At the r2SCAN level, HgCdSTe (space group P3m1, no. 156) shows a unit cell volume of 121.2 Å³, a number of formula units Z of 1 and a volume per atom of 30.31 Å³. According to r2SCAN, Ag2FeI4 (space group I-42m, no. 121) has a unit cell volume (Z = 2) of 522.5 Å³. According to revTPSS, Al2AsP (space group C222) has a unit cell volume of 521.6 Å³ and a number of formula units Z of 6. At the HSE06+D3 level, NdTiTe3 (space group C2/m, no. 12) shows a unit cell volume of 547.0 Å³ and a number of formula units Z of 4. According to r2SCAN+rVV10, Ga2AlTe3 (space group C2/m, no. 12) has a unit cell volume of 740.2 Å³ and a number of atoms in the cell of 24. At the PBEsol level, Cs2BrClF4 (space group P2/m) shows a unit cell volume of 214.3 Å³ and a number of atoms in the cell of 8. According to r2SCAN, Y4RhSi (space group P4/mcc, no. 124) has a unit cell volume of 303.6 Å³, a number of formula units Z of 2 and a volume per atom of 25.30 Å³. According to r2SCAN+U, TlPuF4 (space group P4/mmm, no. 123) has a unit cell volume of 106.9 Å³, a number of formula units Z of 1 and a volume per atom of 17.82 Å³. At the PET-OMat-S (machine-learned potential) level, Zr3N2 (space group R-3c, no. 167) shows a unit cell volume (hexagonal axes) of 436.3 Å³ and a number of atoms in the cell of 30. At the EAM (force field) level, Fe2Ni3Al3 (space group Amm2, no. 38) shows a unit cell volume of 205.6 Å³ and a number of atoms in the cell of 16. According to r2SCAN, Ta4W2C5 (space group C2/m, no. 12) has a unit cell volume (Z = 2) of 253.9 Å³. According to r2SCAN+rVV10, Sc4Bi3Se (space group P-6m2, no. 187) has a unit cell volume of 204.6 Å³ and a number of atoms in the cell of 8. At the MACE-MPA-0 (machine-learned potential) level, Zr3PtPdNiAl3 (space group P-62m, no. 189) shows a unit cell volume (Z = 2) of 311.4 Å³. According to HSE06, Zr6NiBi2 (space group P-62m, no. 189) has a unit cell volume (9 atoms) of 197.2 Å³. At the LDA level, ReFeCoGe (space group F-43m, no. 216) shows a unit cell volume of 190.4 Å³, a number of atoms in the cell of 16 and a volume per atom of 11.90 Å³. At the r2SCAN+rVV10 level, TiMo7 (space group P4/mmm, no. 123) shows a unit cell volume of 123.9 Å³, a number of atoms in the cell of 8 and a volume per atom of 15.49 Å³. At the r2SCAN level, Ba4P2IBr (space group P2/m, no. 10) shows a unit cell volume of 314.7 Å³ and a number of formula units Z of 1. At the PBE level, Ni3O4 (space group Fd-3m, no. 227) shows a unit cell volume of 543.2 Å³ and a number of atoms in the cell of 56. According to PBE, Hg2SSe (space group P3m1) has a unit cell volume of 115.8 Å³, a number of formula units Z of 1 and a volume per atom of 28.94 Å³. According to PBEsol, LaCu2Al3 (space group P6/mmm, no. 191) has a unit cell volume of 103.8 Å³ and a number of formula units Z of 1. According to PET-MAD-S 1.6 (machine-learned potential), wurtzite MgTe (space group P63mc, no. 186) has a unit cell volume of 135.3 Å³, a number of formula units Z of 2 and a volume per atom of 33.82 Å³. According to MACE-MPA-0 (machine-learned potential), Ag2PbMo2O8 (space group R-3m, no. 166) has a unit cell volume (hexagonal axes) of 635.2 Å³ and a number of formula units Z of 3. At the MACE-MPA-0+D3(BJ) (machine-learned potential) level, BaAl2B2O7 (space group R32) shows a unit cell volume (hexagonal axes, Z = 3) of 542.4 Å³. At the PBEsol level, SrSnTi2O6 (space group P4/mmm, no. 123) shows a unit cell volume of 118.3 Å³, a number of atoms in the cell of 10 and a volume per atom of 11.83 Å³. At the rev-vdW-DF2 level, 1T-PtSe2 (space group P-3m1, no. 164) shows a unit cell volume of 61.68 Å³ and a number of formula units Z of 1. At the r2SCAN level, Ca2RhH5 (space group I4mm, no. 107) shows a unit cell volume of 186.2 Å³, a number of atoms in the cell of 16 and a volume per atom of 11.64 Å³. According to PBE, ordered Ga0.75Al0.25N (space group Pm, no. 6) has a unit cell volume (8 atoms) of 91.82 Å³. According to r2SCAN, NaGa2H7 (space group R-3) has a unit cell volume (hexagonal axes, 30 atoms) of 480.9 Å³. At the mBEEF level, RhNiCu2 (space group Fm-3m, no. 225) shows a unit cell volume (16 atoms) of 191.9 Å³. At the MACE-MPA-0 (machine-learned potential) level, TiGeO4 (space group I41/a, no. 88) shows a unit cell volume (24 atoms) of 233.3 Å³. At the r2SCAN+rVV10 level, C10H6Se2 (space group P-1, no. 2) shows a unit cell volume of 415.7 Å³, a number of formula units Z of 2 and a volume per atom of 11.55 Å³. According to r2SCAN, TiW2Re (space group Immm, no. 71) has a unit cell volume (8 atoms) of 123.8 Å³ and a volume per atom of 15.47 Å³.